Simulation summary

Calculations on Zn_Ti in Zn2TiO4 (P4_322) (optimal growth conditions for forming the defect) with r2SCAN with HSE06 band edges yield a formation energy (EF = Eg/2) of 1.29 eV.
Calculations on P_C in Ho2Si4CN6 (P2_1/c) (optimal growth conditions for forming the defect) with r2SCAN with HSE06 band edges (remark: further charges may be stable) yield a formation energy (EF = Eg/2) of 2.52 eV.
With r2SCAN with HSE06 band edges, we obtain for H_i in chalcopyrite BeSnAs2 (optimal growth conditions for forming the defect) a formation energy (EF = Eg/2) of 1.98 eV.
Calculations on Ti_Si in TiSi2O6 (C2/c) (optimal growth conditions for forming the defect) with r2SCAN with HSE06 band edges yield a formation energy (EF = Eg/2) of 0.87 eV.
Calculations on F_O in clinopyroxene ZnSiO3 (C2/c) (Wyckoff position 8f (0.12, 0.26, 0.13), at the chemical potential limit most favorable to the defect) with r2SCAN with HSE06 band edges yield a formation energy (EF = Eg/2) of -0.03 eV.
Calculations on S_Se in Na3SiSe4 (P2_1/c) (4e site at (0.34, 0.23, 0.44), most favorable growth conditions for the defect) with r2SCAN+rVV10 with HSE06 band edges (remark: further charges may be stable) yield a formation energy (EF = Eg/2) of 0.05 eV.
Calculations on Sm_Te in zincospiroffite (Zn2Te3O8) (Wyckoff position 8f (0.14, 0.2, 0.05), at the chemical potential limit most favorable to the defect) with r2SCAN with HSE06 band edges (remark: further charges may be stable) yield a formation energy (EF = Eg/2) of 2.12 eV.
Calculations on Ge_i in β-Ge3N4 (reservoirs: phases into which the host would decompose) with r2SCAN with HSE06 band edges (remark: further charges may be stable) yield a formation energy (EF = Eg/2) of 2.99 eV.
Calculations on Al_Ge in Cu2CdGeTe2Se2 (C2) (optimal growth conditions for forming the defect) with r2SCAN+rVV10 with HSE06 band edges yield a formation energy (EF = Eg/2) of 0.56 eV.
Calculations on V_Ba in Ba2BiSbO6 (C2/m) (optimal growth conditions for forming the defect) with r2SCAN with HSE06 band edges yield a formation energy (EF = Eg/2) of -0.03 eV.
Calculations on Se_S in CuGaSeS (I2_12_12_1) (optimal growth conditions for forming the defect) with r2SCAN with HSE06 band edges yield a formation energy (EF = Eg/2) of 0.01 eV.
Calculations on N_i in baddeleyite-type HfO2 (optimal growth conditions for forming the defect) with r2SCAN with HSE06 band edges (remark: further charges may be stable) yield a formation energy (EF = Eg/2) of 5.27 eV.
With r2SCAN with HSE06 band edges, we obtain for Ga_Al in ordered Ga0.75Al0.25N (Pm) (optimal growth conditions for forming the defect) a formation energy (EF = Eg/2) of 0.06 eV.
With r2SCAN with HSE06 band edges, we obtain for interstitial H in CdPtGeO5 (C2/c) (in equilibrium with the phases into which the crystal would decompose) a formation energy (EF = Eg/2) of 1.11 eV.
With r2SCAN with HSE06 band edges, we obtain for Al_Mg in La3MgAlS7 (P6_3) (optimal growth conditions for forming the defect) (remark: further charges may be stable) a formation energy (EF = Eg/2) of -0.36 eV.
With r2SCAN with HSE06 band edges, we obtain for In_Sn in BaSn2O3 (C2/c) (optimal growth conditions for forming the defect) a formation energy (EF = Eg/2) of 0.45 eV.
Calculations on Zr_La in La2SiO5 (C2/c) (Wyckoff position 8f (0.15, 0.12, 0.83), at the chemical potential limit most favorable to the defect) with r2SCAN with HSE06 band edges yield a formation energy (EF = Eg/2) of -0.49 eV.
Calculations on Mg_In in ordered In0.125Ga0.875As (F-43m) (optimal growth conditions for forming the defect) with r2SCAN with HSE06 band edges yield a formation energy (EF = Eg/2) of 0.37 eV.
Calculations on V_O in Y4Al2O9 (P2_1/c) (4e site at (0.32, 0.72, 0.38), most favorable growth conditions for the defect) with r2SCAN with HSE06 band edges (remark: further charges may be stable) yield a formation energy (EF = Eg/2) of -1.05 eV.
With r2SCAN+rVV10 with HSE06 band edges, we obtain for Sr_K in KF·2H2O (Pmc2_1) (optimal growth conditions for forming the defect) a formation energy (EF = Eg/2) of 0.50 eV.
With r2SCAN with HSE06 band edges, we obtain for V_Na in natrotantite (Na2Ta4O11) (optimal growth conditions for forming the defect) (remark: further charges may be stable) a formation energy (EF = Eg/2) of 0.31 eV.
Calculations on interstitial Pt in Li2PtH6 (Fm-3m) (in equilibrium with the phases into which the crystal would decompose) with r2SCAN with HSE06 band edges (remark: further charges may be stable) yield a formation energy (EF = Eg/2) of 1.11 eV.
Calculations on Ba vacancy in Ba3Sr3Sb2N2 (P63/mmc) (in the growth that favours it most) with r2SCAN+rVV10 with HSE06 band edges yield a formation energy (EF = Eg/2) of 1.31 eV.
Calculations on F on O's site in C11H13ClN2O2 (P21) (site 2a at 0.41 0.21 0.93, in equilibrium with the phases into which the crystal would decompose) with r2SCAN+rVV10 with HSE06 band edges yield a formation energy (EF = Eg/2) of 2.73 eV.